Task: estimate the DFT-LDA result for hexagonal NaBeP (space group P63/mmc, #194).
Answer: cell volume (6 atoms) 97.66 Å³

Q: What does r2SCAN meta-GGA give for tetragonal LaAg6Si2 (space group P4/mmm, #123)?
A: The cell volume is 168.6 Å³ and the number of formula units Z is 1.

Task: estimate the r2SCAN meta-GGA result for trigonal RbPtAtO6 (space group P312, #149).
Answer: cell volume 158.0 Å³ and number of formula units Z 1

Q: What does r2SCAN meta-GGA give for Li2ScInO4 (space group I-4m2)?
A: The cell volume is 168.5 Å³ and the number of atoms in the cell is 16.

Q: What does r2SCAN meta-GGA give for Sc2ZrAs (space group Cmcm)?
A: The cell volume is 336.0 Å³ and the number of formula units Z is 4.

Task: estimate the DFT (PBEsol) result for orthorhombic Ti2TaMoCo12 (space group Fmm2, #42).
Answer: cell volume 722.6 Å³, number of atoms in the cell 64 and volume per atom 11.29 Å³

Q: What does rVV10 give for TlBiS2 (space group R-3m)?
A: The cell volume (hexagonal axes, Z = 3) is 335.0 Å³ and the volume per atom is 27.92 Å³.

Q: What does DFT (PBE) give for rhombohedral Al2ScInN4 (space group R3m, #160)?
A: The cell volume (hexagonal axes, 24 atoms) is 248.5 Å³ and the volume per atom is 10.35 Å³.

Q: What does PET-OMAD-S (machine-learned potential) give for Cu4SnSb (space group R-3m)?
A: The cell volume (hexagonal axes) is 296.2 Å³ and the number of atoms in the cell is 18.

Task: estimate the r2SCAN meta-GGA result for KWN2 (space group I-42d).
Answer: cell volume 292.8 Å³ and number of formula units Z 4

Q: What does DFT-LDA give for Ba8Sn4S15 (space group Pca21)?
A: The cell volume is 5823 Å³ and the number of formula units Z is 8.

Task: estimate the SevenNet-0 (machine-learned potential) result for trigonal GaAlN2 (space group P3m1, #156).
Answer: cell volume 44.65 Å³ and number of atoms in the cell 4

Task: estimate the r2SCAN meta-GGA result for monoclinic YCuSTe (space group P21/c, #14).
Answer: cell volume 347.8 Å³ and number of formula units Z 4

Task: estimate the DFT (PBEsol) result for monoclinic Al2Ga2N3P (space group Cm, #8).
Answer: cell volume 206.3 Å³, number of formula units Z 2 and volume per atom 12.90 Å³

Q: What does SevenNet-l3i5 (machine-learned potential) give for Sr4PbTe3Se2 (space group Cm)?
A: The cell volume (Z = 2) is 703.5 Å³ and the volume per atom is 35.18 Å³.

Task: estimate the SOGGA result for tetragonal Pt2CuAl (space group I4/mmm, #139).
Answer: cell volume (Z = 2) 107.9 Å³